{"formula": "Au2In2Sn", "sg": "Cmcm", "xc": "DFT-r2SCAN", "unscreened Drude ħω_p [eV]": 5.97, "smallest principal Drude plasma energy ħω_p [eV]": 4.53, "lowest volume plasmon energy Ep [eV]": 11.55, "plasmonic figure of merit −ε′/ε″ at 633 nm": 0.54, "solar absorptance αs (opaque) [%]": 26, "visible transmittance T_vis at a film thickness of 10 nm [%]": 17}
{"formula": "CN3Sc8", "sg": "R-3m", "xc": "DFT-r2SCAN", "unscreened Drude ħω_p [eV]": 3.30, "smallest principal Drude plasma energy ħω_p [eV]": 1.79, "lowest volume plasmon energy Ep [eV]": 12.52, "onset of interband transitions [eV]": 0.33, "solar absorptance αs (opaque) [%]": 55, "visible transmittance T_vis at a film thickness of 10 nm [%]": 49}
{"formula": "NbPdPt", "sg": "Cmcm", "xc": "DFT-r2SCAN", "unscreened Drude ħω_p [eV]": 5.43, "smallest principal Drude plasma energy ħω_p [eV]": 3.86, "lowest volume plasmon energy Ep [eV]": 11.85, "solar absorptance αs (opaque) [%]": 40, "visible transmittance T_vis at a film thickness of 10 nm [%]": 20, "width of the energy range where the principal components of Re ε differ in sign [eV]": 0.00}
{"formula": "Co4InS8", "sg": "F-43m", "xc": "DFT-r2SCAN", "unscreened Drude ħω_p [eV]": 1.07, "lowest volume plasmon energy Ep [eV]": 20.29, "solar absorptance αs (opaque) [%]": 63, "visible transmittance T_vis at a film thickness of 10 nm [%]": 36, "average imaginary part of the interband relative permittivity (800–2500 nm)": 7.5}
{"formula": "Ga5Nb2", "sg": "P4/mbm", "xc": "DFT-r2SCAN", "unscreened Drude ħω_p [eV]": 3.14, "smallest principal Drude plasma energy ħω_p [eV]": 2.98, "lowest volume plasmon energy Ep [eV]": 16.61, "solar absorptance αs (opaque) [%]": 44, "visible transmittance T_vis at a film thickness of 10 nm [%]": 21, "width of the energy range where the principal components of Re ε differ in sign [eV]": 0.00}
{"formula": "CaPdIn6", "sg": "P4/mmm", "xc": "DFT-r2SCAN", "unscreened Drude ħω_p [eV]": 5.37, "smallest principal Drude plasma energy ħω_p [eV]": 5.04, "lowest volume plasmon energy Ep [eV]": 11.53, "plasmonic figure of merit −ε′/ε″ at 633 nm": 0.23, "solar absorptance αs (opaque) [%]": 32, "visible transmittance T_vis at a film thickness of 10 nm [%]": 15}
{"formula": "Bi3Y", "sg": "Pmm2", "xc": "r2SCAN+rVV10", "unscreened Drude ħω_p [eV]": 2.04, "smallest principal Drude plasma energy ħω_p [eV]": 1.32, "lowest volume plasmon energy Ep [eV]": 13.81, "plasmonic figure of merit −ε′/ε″ at 633 nm": 0.08, "solar absorptance αs (opaque) [%]": 39, "visible transmittance T_vis at a film thickness of 10 nm [%]": 16}
{"formula": "Rh6TaZn5", "sg": "Cmmm", "xc": "DFT-r2SCAN", "unscreened Drude ħω_p [eV]": 4.21, "smallest principal Drude plasma energy ħω_p [eV]": 3.80, "lowest volume plasmon energy Ep [eV]": 14.30, "solar absorptance αs (opaque) [%]": 44, "visible transmittance T_vis at a film thickness of 10 nm [%]": 23, "width of the energy range where the principal components of Re ε differ in sign [eV]": 0.00}
{"formula": "CaCu4Ge2", "sg": "R-3m", "xc": "DFT-r2SCAN", "unscreened Drude ħω_p [eV]": 5.35, "smallest principal Drude plasma energy ħω_p [eV]": 2.48, "lowest volume plasmon energy Ep [eV]": 14.28, "plasmonic figure of merit −ε′/ε″ at 633 nm": 0.63, "solar absorptance αs (opaque) [%]": 37, "visible transmittance T_vis at a film thickness of 10 nm [%]": 39}
{"formula": "AlCu3Pt4", "sg": "I4/mmm", "xc": "DFT-r2SCAN", "unscreened Drude ħω_p [eV]": 5.44, "smallest principal Drude plasma energy ħω_p [eV]": 5.32, "plasmonic figure of merit −ε′/ε″ at 633 nm": 0.20, "solar absorptance αs (opaque) [%]": 35, "visible transmittance T_vis at a film thickness of 10 nm [%]": 25, "average imaginary part of the interband relative permittivity (800–2500 nm)": 35}
{"formula": "As4Rh6Zn", "sg": "P-6m2", "xc": "DFT-r2SCAN", "unscreened Drude ħω_p [eV]": 2.78, "smallest principal Drude plasma energy ħω_p [eV]": 2.42, "lowest volume plasmon energy Ep [eV]": 20.42, "solar absorptance αs (opaque) [%]": 47, "visible transmittance T_vis at a film thickness of 10 nm [%]": 23, "width of the energy range where the principal components of Re ε differ in sign [eV]": 0.00}
{"formula": "V5B2S", "sg": "I4/mcm", "xc": "DFT-r2SCAN", "unscreened Drude ħω_p [eV]": 4.13, "smallest principal Drude plasma energy ħω_p [eV]": 3.88, "lowest volume plasmon energy Ep [eV]": 22.83, "solar absorptance αs (opaque) [%]": 41, "visible transmittance T_vis at a film thickness of 10 nm [%]": 19, "width of the energy range where the principal components of Re ε differ in sign [eV]": 0.00}